First-principles data

Zr5In2Ge2 (Cmce, #64) was studied in r²SCAN, where its interband ε2 (0.5 eV) equals 46, its interband ε2 (0.75 eV) equals 36, its interband ε2 (1 eV) equals 31, its interband ε2 (1.25 eV) equals 23, its interband ε2 (1.5 eV) equals 22 and its interband ε2 (2 eV) equals 18. Within r²SCAN, Y2PdAu (Amm2, #38) is found to have an interband ε2 (0.5 eV) of 55, an interband ε2 (0.75 eV) of 61, an interband ε2 (1 eV) of 35, an interband ε2 (1.25 eV) of 26, an interband ε2 (1.5 eV) of 17 and an interband ε2 (2 eV) of 11. Ba2Pt2InSn3 (Cm) was studied in r²SCAN, where its interband ε2 (3 eV) equals 12 and its interband ε2 (5 eV) equals 6.3. CaAgZn10 (Pmmm, #47) was studied in r²SCAN, where its interband ε2 (3 eV) equals 12 and its interband ε2 (5 eV) equals 3.9. Ba2Pd6GaB (R-3m, #166) was studied in r²SCAN, where its interband ε2 (3 eV) equals 10 and its interband ε2 (5 eV) equals 5.7. Mg2RhIrO8 (Cmmm, #65) was studied in r²SCAN, where its interband ε2 (3 eV) equals 3.3 and its interband ε2 (5 eV) equals 3.9. Within r2SCAN+rVV10, BaAu2BiSb (P21/m, #11) is found to have an interband ε2 (0.5 eV) of 46, an interband ε2 (0.75 eV) of 33, an interband ε2 (1 eV) of 20, an interband ε2 (1.25 eV) of 20, an interband ε2 (1.5 eV) of 18 and an interband ε2 (2 eV) of 16. Ca2Rh2Sn (Immm, #71) was studied in r²SCAN, where its interband ε2 (3 eV) equals 11 and its interband ε2 (5 eV) equals 4.0. KCaReH9 (Pnma, #62) was studied in r²SCAN, where its interband ε2 (3 eV) equals 1.5 and its interband ε2 (5 eV) equals 0.62. YPd4Au (F-43m) was studied in r²SCAN, where its interband ε2 (3 eV) equals 10 and its interband ε2 (5 eV) equals 9.3. Within r²SCAN, LaPt2AuSi (P4/nmm, #129) is found to have an interband ε2 (3 eV) of 12 and an interband ε2 (5 eV) of 8.0. Within r²SCAN, Heusler Ni2MnSi is found to have an interband ε2 (3 eV) of 9.2 and an interband ε2 (5 eV) of 8.8.